Calculated properties

PdInSb (space group Fmmm, #69)
functional: MACE-MPA-0 (machine-learned potential)
unit cell volume: 522.3 Å³
number of formula units Z: 8
volume per atom: 21.76 Å³

ZrTa<sub>2</sub>Al<sub>4</sub> (space group I4/mmm, #139)
functional: AM05
unit cell volume (Z = 2): 240.7 Å³

PuNi5 (space group P6/mmm)
functional: DFT-PBEsol
unit cell volume: 77.87 Å³
number of formula units Z: 1

Ni<sub>3</sub>Zn<sub>2</sub>Ga (space group P4/mmm, #123)
functional: DFT-r2SCAN
unit cell volume (Z = 1): 70.20 Å³
volume per atom: 11.70 Å³

Pb<sub>4</sub>CdSe<sub>2</sub>Te<sub>3</sub> (space group I4mm, #107)
functional: PET-OMat-S (machine-learned potential)
unit cell volume (Z = 2): 641.8 Å³

wurtzite BSb
functional: DFT-PBE
unit cell volume: 73.89 Å³
number of formula units Z: 2
volume per atom: 18.47 Å³

monoclinic KClO<sub>3</sub>
functional: AM05
unit cell volume: 186.9 Å³
number of formula units Z: 2
volume per atom: 18.69 Å³

La<sub>4</sub>Ag<sub>3</sub>Zn (space group Pmm2, #25)
functional: DFT-r2SCAN
unit cell volume: 226.9 Å³
number of formula units Z: 1
volume per atom: 28.36 Å³

SrCu<sub>2</sub>Al (space group R3m, #160)
functional: DFT-r2SCAN
unit cell volume (hexagonal axes, Z = 3): 259.0 Å³

Cd<sub>4</sub>Hg<sub>2</sub>S<sub>5</sub>Se (space group P3m1, #156)
functional: PET-OMat-S (machine-learned potential)
unit cell volume (12 atoms): 324.6 Å³

Li<sub>4</sub>Sn<sub>3</sub>Se<sub>5</sub> (space group R-3m, #166)
functional: HSEsol
unit cell volume (hexagonal axes): 796.0 Å³
number of atoms in the cell: 36

TiNbMoSi<sub>6</sub> (space group P2, #3)
functional: DFT-PBEsol
unit cell volume: 124.2 Å³
number of formula units Z: 1

hexagonal WO<sub>3</sub> (space group P6/mmm, #191)
functional: PET-MAD-S 1.6 (machine-learned potential)
unit cell volume (12 atoms): 178.9 Å³

K<sub>2</sub>UZrO<sub>6</sub> (space group Fm-3m, #225)
functional: DFT-PBEsol
unit cell volume: 582.4 Å³
number of formula units Z: 4
volume per atom: 14.56 Å³

2H-SnS<sub>2</sub>
functional: r²SCAN+D3(BJ)
unit cell volume (3 atoms): 68.78 Å³

CaHBr (space group P4/nmm, #129)
functional: PBE+D3
unit cell volume: 117.6 Å³
number of formula units Z: 2

Cd<sub>2</sub>Mn<sub>2</sub>SSe<sub>3</sub> (space group P1, #1)
functional: PET-OMat-S+D3(BJ) (machine-learned potential)
unit cell volume (8 atoms): 205.1 Å³

Ni<sub>5</sub>In<sub>3</sub> (space group Cmmm, #65)
functional: MACE-MPA-0 (machine-learned potential)
unit cell volume (16 atoms): 230.3 Å³
volume per atom: 14.39 Å³

AuSnBi (space group F-43m, #216)
functional: DFT (LDA)
unit cell volume: 312.0 Å³
number of formula units Z: 4

Cd<sub>3</sub>HgTe<sub>4</sub> (space group Pmm2, #25)
functional: Stillinger-Weber (force field)
unit cell volume: 271.3 Å³
number of formula units Z: 1

Co3Cu5 (space group Pmm2)
functional: SevenNet-0 (machine-learned potential)
unit cell volume (8 atoms): 91.89 Å³

Sr2GdAs2P4 (space group P21/c)
functional: PBE+U
unit cell volume: 439.4 Å³
number of formula units Z: 2

ScIn2AlN4 (space group P3m1)
functional: DFT-PBEsol
unit cell volume: 111.2 Å³
number of formula units Z: 1

PbSnO3 (space group Fd-3m)
functional: DFT-PBEsol
unit cell volume: 1196 Å³
number of formula units Z: 16
volume per atom: 14.95 Å³